Simulation summary

LDA run on La2Ag2Al (space group Immm) finished: lowest optical phonon frequency at Γ (imaginary shown as negative) = 60.35 cm-1